Calculations on MoWIr2Co4 (No. 38) (1/1 superlattice) with TASK (remark: doubtful) yield a total magnetic moment per atom of 0.47 μB per atom.
Calculations on PdVTe4 (No. 8) with r2SCAN+rVV10 yield a theoretical energy gap of 0.00 eV.
Calculations on RbThTe2Cl (No. 11) with HSE06 yield a theoretical direct band gap of 2.40 eV, a theoretical E_gap with SO coupling of 2.15 eV and a theoretical Eg^dir (with SOC) of 2.15 eV.
With r2SCAN+U, we obtain for AgMn3O8 (C2/m) a shortest Mn–O distance of 1.63 Å and a shortest Ag–O distance of 2.10 Å.
Calculations on the neutral v(Sb) defect in Rb2ZrSb2Te6 (No. 12) with r2SCAN+rVV10 yield a ΔM_tot per vacancy of 0.00 Bohr magnetons.
Calculations on ZnAl2Se2S2 (No. 5) with AFQMC on the volume (with the RPA's size correction) yield an AFQMC bulk modulus of 49.8 GPa, a V0 (AFQMC) of 22.24 Å³ per atom and a volume correction ΔV/V from AFQMC of -1.3 %.
With r2SCAN shifted to the HSE06 gap, we obtain for CaBi2(O2)(PO4)2 (No. 43) a real part of the refractive index for E ∥ a at 589 nm of 2.01, an index of refraction along b at a wavelength of 589 nm of 1.97 and a c-axis refractive index at 589 nm of 1.92.
Calculations on Sc5AgIn4 (No. 123) with r²SCAN yield a number of 3d electrons per scandium atom in filled states of 1.9, a DOS-weighted average of E − EF over occupied Sc 3d states of -1.53 eV, a number of 4d electrons per silver atom in filled states of 9.7, a DOS-weighted average of E − EF over occupied Ag 4d states of -5.38 eV, a number of 5s electrons per indium atom in filled states of 1.2 and a DOS-weighted average of E − EF over occupied In 5s states of -5.94 eV.